Calculated properties

DFT-r2SCAN predicts that a defect pair of an indium monovacancy and zirconium at the indium position (V$_\text{In}$–Zr$_\text{In}$) in cubic In$_{2}$O$_{3}$ has a metastable transition level above valence band (0/-1) of 1.01 eV and a metastable transition level above valence band (-1/-2) of 0.83 eV. DFT-HSE06 predicts that a defect pair of nitrogen at the oxygen position and arsenic at the silicon position (N$_\text{O}$–As$_\text{Si}$) in low quartz (SiO$_{2}$) has a metastable transition level above valence band (0/-1) of 6.38 eV and a metastable transition level below conduction band (0/-1) of 1.41 eV. DFT-HSE06 predicts that a silicon monovacancy (V$_\text{Si}$) in tetragonal HfSiO$_{4}$ (I4$_{1}$/amd, no. 141) (remark: v_Si(0) can rearrange into a lower defect; v_Si can rearrange into a lower defect) has a metastable transition level above valence band (+1/0) of 0.06 eV and a metastable transition level below conduction band (+1/0) of 7.18 eV. DFT-r2SCAN gives a defect pair of a zinc monovacancy and silicon at the gallium position (V$_\text{Zn}$–Si$_\text{Ga}$) in monoclinic ZnGaInO$_{4}$ (P2/m, no. 10) (atomically ordered alloy) (remark: the host may rearrange around Si_Ga–v_Zn(+2); a lower state of Si_Ga–v_Zn(+2) may be missing) a metastable transition level above valence band (+2/+1) of -0.11 eV. DFT-r2SCAN gives a defect pair of hydrogen at an interstitial site and carbon at the oxygen position (H$_\text{i}$–C$_\text{O}$) in beta-Ga$_{2}$O$_{3}$ (remark: C_O–H_i(+5) may not be converged; the host may rearrange around C_O–H_i(+5)) a metastable transition level above valence band (+5/+4) of 0.94 eV. DFT-HSE06 gives a defect pair of chlorine at the tellurium position and chlorine at the tellurium position (Cl$_\text{Te}$–Cl$_\text{Te}$) in zinc blende ZnTe (remark: the host may rearrange around Cl_Te–Cl_Te(0)) a metastable transition level above valence band (+1/0) of 0.95 eV and a metastable transition level below conduction band (+1/0) of 1.29 eV. DFT-r2SCAN predicts that a defect pair of tungsten at the hafnium position and carbon at the oxygen position (W$_\text{Hf}$–C$_\text{O}$) in monoclinic HfO$_{2}$ (P2$_{1}$/c, no. 14) (remark: C_O–W_Hf can rearrange into a lower defect) has a metastable transition level above valence band (+3/+2) of 1.49 eV, a metastable transition level above valence band (+2/+1) of 1.55 eV and a metastable transition level above valence band (+1/0) of 1.30 eV. DFT-HSE06 predicts that magnesium at the titanium position (Mg$_\text{Ti}$) in rutile TiO$_{2}$ (P4$_{2}$/mnm, no. 136) (remark: sensitive to the host's soft mode) has a metastable transition level above valence band (0/-1) of 0.50 eV, a metastable transition level below conduction band (0/-1) of 2.88 eV, a metastable transition level above valence band (-1/-2) of 0.29 eV and a metastable transition level below conduction band (-1/-2) of 3.09 eV. DFT-HSE06 predicts that a defect pair of hydrogen at an interstitial site and a substitutional germanium atom (H$_\text{i}$–Ge$_\text{Si}$) in diamond cubic Si (Fd-3m, no. 227) has a metastable transition level above valence band (+1/0) of 0.96 eV, a metastable transition level below conduction band (+1/0) of 0.18 eV, a metastable transition level above valence band (0/-1) of 0.49 eV and a metastable transition level below conduction band (0/-1) of 0.65 eV. DFT-r2SCAN predicts that a defect pair of a nitrogen monovacancy and germanium at the aluminum position (V$_\text{N}$–Ge$_\text{Al}$) in 2H-AlN has a metastable transition level above valence band (0/-1) of 4.05 eV and a metastable transition level above valence band (-1/-2) of 4.15 eV. DFT-HSE06 predicts that Hf on Zr's site next to N on O's site in monoclinic ZrO2 (P21/c) has a metastable transition level above valence band (+4/+3) of 1.67 eV, a metastable transition level below conduction band (+4/+3) of 3.54 eV, a metastable transition level above valence band (+3/+2) of 1.27 eV, a metastable transition level below conduction band (+3/+2) of 3.94 eV, a metastable transition level above valence band (+2/+1) of 2.20 eV and a metastable transition level below conduction band (+2/+1) of 3.01 eV. DFT-HSE06 gives a defect pair of strontium at the hafnium position and aluminum at the hafnium position (Sr$_\text{Hf}$–Al$_\text{Hf}$) in ordered Hf$_{0.5}$Zr$_{0.5}$O$_{2}$ (Pc, no. 7) (atomically ordered alloy) a metastable transition level above valence band (-2/-3) of 1.54 eV and a metastable transition level below conduction band (-2/-3) of 4.04 eV. DFT-HSE06 gives O on P's site next to S on P's site in zinc-blende GaP (F-43m) (remark: the host may rearrange around O_P–S_P(0)) a metastable transition level above valence band (+1/0) of 0.58 eV and a metastable transition level below conduction band (+1/0) of 1.66 eV. DFT-r2SCAN gives Be on B's site next to interstitial H in cubic BAs (F-43m) a metastable transition level above valence band (0/-1) of 1.26 eV and a metastable transition level above valence band (-1/-2) of 1.16 eV. DFT-r2SCAN predicts that a defect pair of a silicon monovacancy and hafnium at the silicon position (V$_\text{Si}$–Hf$_\text{Si}$) in beta-Si$_{3}$N$_{4}$ (remark: Hf_Si–v_Si(-4) may not be converged; Hf_Si–v_Si can rearrange into a lower defect) has a metastable transition level above valence band (-3/-4) of 2.07 eV. DFT-HSE06 gives a defect pair of hydrogen at an interstitial site and nitrogen at the oxygen position (H$_\text{i}$–N$_\text{O}$) in hexagonal La$_{2}$O$_{3}$ (P-3m1, no. 164) a metastable transition level above valence band (+4/+3) of 1.46 eV, a metastable transition level below conduction band (+4/+3) of 3.85 eV, a metastable transition level above valence band (+1/0) of 1.08 eV, a metastable transition level below conduction band (+1/0) of 4.22 eV, a metastable transition level above valence band (0/-1) of 4.96 eV and a metastable transition level below conduction band (0/-1) of 0.35 eV.